FeB-type YNi, (101) surface by the study of adsorption in HSE06+D4 (starting from r2SCAN's structures) => HSE06-D4 E_ad of H -0.85 eV, ΔE_ads(CO) at the HSE06-D4 level -2.64 eV, E_ads(H) − E_ads(CO) (HSE06+D4) 1.79 eV